Calculated properties

compound & symmetry & method & remark & result & experiment \\
\hline
YPb3 & Pm-3m & PET-OMAD-S (machine-learned potential) & without LO-TO splitting & highest zone-center phonon frequency 118 cm⁻¹ & - \\
Gd2GeWO8 & I-4 & r2SCAN & - & calculated least direct gap 3.67 eV & - \\
ordered ScBr2.5Cl0.5 & Cm & r2SCAN+D4 & - & volume 30.3 Å³ per atom & - \\
MnSb2O6 & P-31m & r2SCAN+U & - & density 5.96 g/cm³ & - \\
Ba4Pt3Si & Amm2 & r2SCAN & - & net magnetic moment 0.00 μB per atom & - \\
KZn2Sb2 & I4/mmm & r2SCAN & - & volume 27.7 Å³ per atom & - \\
Zr11TiO24 & P1 & HSE06 & - & calculated band gap 4.64 eV & - \\
LiNiMn2O6 & R3 & r2SCAN+U & - & density 4.94 g/cm³ & - \\
TlSbS2 & C2/c & r2SCAN+rVV10 & - & density 5.97 g/cm³; energy above competing phases 21 meV/atom; cohesive energy 3.22 eV/atom & TlSbS2 (weissbergite, P-1): density 6.1 g/cm³ (X-ray) \\
Hf3NbC4 & Pm-3m & PET-MAD-S 1.6 (machine-learned potential) & - & volume 12.1 Å³ per atom & - \\
Li2HgO2 & I4/mmm & r2SCAN+rVV10 & - & mean electron effective mass 1.02 electron masses & - \\
Tm6UO12 & R-3 & r2SCAN & - & density 9.44 g/cm³; energy above competing phases -15 meV/atom & - \\